1. Cs₃AgZnGaSb₃ (P-62c): HSE06+D3 magnetic moment per formula unit 0.00 μB
2. LiSr2Hg (Amm2): r2SCAN+rVV10 magnetic moment per formula unit 0.00 μB
3. Cd₂TeSe (I-42d): r2SCAN+rVV10 magnetic moment per formula unit 0.00 μB
4. UCu₂P₂ (P-3m1): r²SCAN magnetic moment per formula unit 0.00 μB
5. Ti6MnP2 (P-62m): r²SCAN magnetic moment per formula unit 3.28 μB
6. Mn₂GaGe (I4mm): r²SCAN magnetic moment per formula unit 0.0 μB
7. GaAlAsP (R3m): r2SCANh magnetic moment per formula unit 0.00 μB
8. La₂SiO₄ (R-3m): r²SCAN magnetic moment per formula unit 0.00 μB
9. SrCaSi (Pnma): HSE06 magnetic moment per formula unit 0.00 μB
10. Mn₃FeAs₂ (P-4m2): r²SCAN magnetic moment per formula unit 0.00 μB
11. Pb₂NiF₆ (P-3m1): WC (remark: other calculations of this phase find no net moment) magnetic moment per formula unit 2.00 μB
12. Ca2MnCrO6 (C2/m): r2SCAN+U magnetic moment per formula unit 0.00 μB